{"formula": "orthorhombic CuSrO2", "xc": "r2SCAN meta-GGA", "remark": "other calculations of this phase find no net moment", "net magnetic moment [μB per formula unit]": 0.99}
{"formula": "GdLaO2", "sg": "R-3m", "xc": "r2SCAN meta-GGA", "magnetic moment per formula unit [μB]": 0.00}
{"formula": "In32PdAs7P24", "sg": "Cm", "xc": "r²SCAN+rVV10", "magnetic moment [μB per formula unit]": 0.00}
{"formula": "FeLi2N", "sg": "P6/mmm", "xc": "r2SCAN meta-GGA", "total magnetic moment [μB per formula unit]": 0.00}
{"formula": "Ba2CuB2O6", "sg": "R-3m", "xc": "PBEsol+SOC", "remark": "another spin order may be lower", "magnetic moment per formula unit [μB]": 1.00}
{"formula": "Sc2CoVO6", "sg": "R3", "xc": "r²SCAN+rVV10", "remark": "another spin order may be lower", "net moment [μB/formula unit]": 4.0}
{"formula": "PtNi3Fe2", "sg": "P4/mmm", "xc": "PBEsol+SOC", "remark": "another spin order may be lower", "total spin moment [μB/formula unit]": 7.29}
{"formula": "NiO2", "sg": "Fd-3m", "xc": "r²SCAN+U+rVV10", "total spin moment [μB per formula unit]": 0.00}
{"formula": "rock-salt SrSe", "sg": "Fm-3m", "xc": "r²SCAN+rVV10", "total spin moment [μB/formula unit]": 0.00}
{"formula": "SnAlCuS4", "sg": "P222", "xc": "HSEsol", "total magnetic moment [μB per formula unit]": 0.00}
{"formula": "CdBa2O2S", "sg": "R3m", "xc": "r²SCAN+rVV10", "total magnetic moment [μB/formula unit]": 0.00}
{"formula": "CoPt", "sg": "P4/nmm", "xc": "r2SCAN meta-GGA", "net magnetic moment [μB per formula unit]": 2.30}
{"formula": "urea (CH4ON2)", "xc": "r²SCAN+rVV10", "magnetic moment [μB per formula unit]": 0.00}
{"formula": "Zr2Se", "sg": "P63/mmc", "xc": "r2SCAN meta-GGA", "magnetic moment [μB/formula unit]": 0.00}
{"formula": "Co3NiHf8", "sg": "P4/mmm", "xc": "DFT (PBEsol)", "remark": "another spin order may be lower", "total magnetic moment per formula unit [μB]": 1.16}
{"formula": "Pd3Cu", "sg": "Cmmm", "xc": "r2SCAN meta-GGA", "magnetic moment per formula unit [μB]": 0.00}
{"formula": "1T-NiTe2", "sg": "P-3m1", "xc": "DFT (PBEsol)", "total spin moment [μB per formula unit]": 0.00}
{"formula": "Ti2CAs", "sg": "P63/mmc", "xc": "r2SCAN meta-GGA", "total spin moment per formula unit [μB]": 0.00}
{"formula": "Cs2Sc15In15Te32", "sg": "R-3m", "xc": "r²SCAN+rVV10", "total spin moment [μB/formula unit]": 0.00}
{"formula": "CdCu2GeSe2S2", "sg": "Pmn21", "xc": "r2SCAN meta-GGA", "net moment [μB/formula unit]": 0.00}
{"formula": "Li3Ir3SnC", "sg": "R3", "xc": "r2SCAN meta-GGA", "total magnetic moment [μB per formula unit]": 0.00}
{"formula": "CaNpO4", "sg": "C2/m", "xc": "r²SCAN+rVV10", "remark": "the magnetic order is undecided", "total magnetization per formula unit [Bohr magnetons]": 1.00}
{"formula": "AgMgLi2", "sg": "F-43m", "xc": "r2SCAN meta-GGA", "magnetic moment [μB per formula unit]": 0.00}
{"formula": "Zr10Sc10Sr4BaSb10S5", "sg": "I4/m", "xc": "r2SCAN meta-GGA", "total magnetization per formula unit [Bohr magnetons]": 0.00}